r2SCAN gives LaNi4Al8 [I4/mmm] a ΔHf of -0.57 eV atom⁻¹.
r2SCAN predicts that Fe3Pt2 [P4/mmm] has an ωp of 6.07 eV, an RMS Fermi velocity of 5.41 ×10⁵ m/s, a product of resistivity and mean free path of 9.65 ×10⁻¹⁶ Ω m², a smallest intraband plasma frequency of 5.30 eV, a maximum plasma frequency of 6.42 eV and a best-axis ρλ of 7.66 ×10⁻¹⁶ Ω m².
r2SCAN predicts that GaMg3Pd2 [P4/mmm] has a ΔHf of -0.54 eV atom⁻¹.
r2SCAN gives AuCu15Zn4 [P4/mmm] a L* of 88, an a* (CIELAB colour) of 2, a b* coordinate in CIELAB colour space of 15 and a CIELAB chroma C* of 16.
r²SCAN+rVV10 predicts that ReO2Cl3 [Pnnm] has a specific heat at constant volume at 298 K of 0.382 J/(g K).
r2SCAN predicts that RbLiTeO3·2H2O [P1] has a highest lattice vibrational frequency of 3278 cm-1, a highest zone-center longitudinal optical phonon frequency of 3278 cm-1, a mean phonon frequency of 772 cm-1, a ΘD from the first moment of the phonon DOS of 1482 K, a widest gap in the phonon density of states of 1364 cm-1 and a zero-point vibrational energy (ZPVE) of 143.7 meV/atom.
r²SCAN+rVV10 with HSE06 band edges predicts that a H interstitial (H_i) in Cl8CsH2Sb [P-1] has an unpaired electron number in the q = +1 state of 0.00, an unpaired electron number in the q = 0 state of 1 and an unpaired electron number in the q = -1 state of 0.00.
r²SCAN+SOC gives mobile holes (h⁺) in S2SeY2 [Immm] a 600 K Seebeck coefficient when doped to 1e+18 carriers per cubic centimeter of 665 μV K⁻¹, a 600 K Seebeck coefficient when doped to 1e+19 carriers per cubic centimeter of 467 μV K⁻¹, a 600 K Seebeck coefficient when doped to 1e+20 carriers per cubic centimeter of 275 μV K⁻¹ and a 600 K Seebeck coefficient when doped to 1e+21 carriers per cubic centimeter of 119 μV K⁻¹.
r2SCAN gives O4PbZr [I41/a] a minimum Pb–O interatomic distance of 2.09 Å and a minimum Zr–O interatomic distance of 2.13 Å.
HSE06+SOC gives the GaAs/InxAl1−xAs (x = 0.1875) interface, strained to GaAs (001) a CBM of the second layer relative to the first layer of 0.140 eV, a VBM of the first layer relative to the second layer of 0.404 eV, a calculated energy gap of the first layer of 1.30 eV and a calculated energy gap of the second layer of 1.85 eV.
r2SCAN predicts that Cu as a dilute alloying solute in Mo2TaW2 [P4/nmm] has a solution energy of Cu of 1.78 eV, a solution energy of Cu referenced to its chemical potential at saturation of 1.78 eV, a lattice volume change per dissolved copper atom of -4.9 Å3 and a change in heat of solution ΔH_sol on going from the elemental reference to saturation of 0.00 eV.
r²SCAN+rVV10 with HSE06 band edges predicts that substitutional Eu on the Bi site (EuBi) in tetradymite-type Bi2SeTe2 [R-3m] (remark: further charges may be stable) has a zero-phonon line energy E_ZPL for capture of an electron by the defect with charge 0 of 0.42 eV, a Franck–Condon relaxation energy on electron trapping by the 0 charge state of 0.07 eV, an emission peak energy for radiative electron capture in charge state 0 of 0.35 eV and a PL band width W(300 K) for electron capture by the 0 state of 0.14 eV.
ensemble Monte Carlo (on r²SCAN's valleys corrected by HSE06) gives chalcopyrite AlCuS2 (bands: hse06, direction: fastest, kelvin: 300, field: 100, length: 50) a MC-simulated electron mobility μn along the applied field of 560 cm²/(V s).
r²SCAN+U predicts that BaPuO4(OH)·H2O [P-1] has an average volume of barium atoms by Bader partitioning of 24.2 Å3, an average volume of plutonium atoms by Bader partitioning of 13.6 Å3, an average volume of oxygen atoms by Bader partitioning of 16.2 Å3 and an average volume of hydrogen atoms by Bader partitioning of 2.1 Å3.
r2SCAN gives CuNi2S4 [Fd-3m] a minimum Cu–S interatomic distance of 2.25 Å and a minimum Ni–S interatomic distance of 2.29 Å.
r2SCAN predicts that AgF6Pt [C2/c] has an energy above the convex hull of 8 meV/atom, an energy of cohesion of 3.20 eV atom⁻¹, a density of 6.41 g/cm^3 and a ΔHf (incl. SOC) of -1.492 eV atom⁻¹.
r2SCAN gives Fe8InTi3 [R3m] an elastic stiffness constant C11 of 264 GPa, an elastic stiffness constant C12 of 82.9 GPa, an elastic stiffness constant C13 of 71.2 GPa, an elastic stiffness constant C33 of 274 GPa, an elastic stiffness constant C44 of 76.8 GPa and an elastic stiffness constant C14 of -16.3 GPa.
HSE06+SOC predicts that holes in Sn2P2Se6 [P21/c] has a (S²σ/τ)_max at room temperature of 10 ×10¹⁰ W/(m K² s), a (S²σ/τ)_max at T = 600 K of 22 ×10¹⁰ W/(m K² s) and a (S²σ/τ)_max at T = 900 K of 27 ×10¹⁰ W/(m K² s).
r2SCAN gives GaNi14Ti [P4/mmm] a logarithmic derivative of the magnetic moment with respect to volume of 1.25 and a K of 209 GPa.
r2SCAN predicts that AsCTi2 [P63/mmc] has a K0 of 182 GPa.
r2SCAN gives C2InNb4Sb [P-6m2] a modulus of elasticity in shear of 97.5 GPa, a Young modulus of 246 GPa, a Poisson's ratio σ of 0.26, a density of 8.26 g/cm^3, a K of 171 GPa and an elastic anisotropy index Aᵁ of 0.11.
r2SCAN gives CoNiZnZr [F-43m] (uniaxially strained by -0.5% along [111]) a frequency of the lowest Γ-point optical mode (negative values denote imaginary frequencies) of 163.6 cm-1.
r2SCAN gives CuTaO3F [P-1] (remark: without LO-TO splitting) a highest phonon wavenumber at q = 0 (without LO–TO splitting) of 956 cm-1.
r2SCAN predicts that SeY2Zn [R-3m] has a n(Y 4d) per atom summed over filled states of 2.3, an Y 4d-band center vs. EF (occupied states) of -2.13 eV, a n(Zn 3d) per atom summed over filled states of 9.9, a Zn 3d-band center vs. EF (occupied states) of -7.15 eV, a n(Se 4p) per atom summed over filled states of 4.6 and a Se 4p-band center vs. EF (occupied states) of -4.52 eV.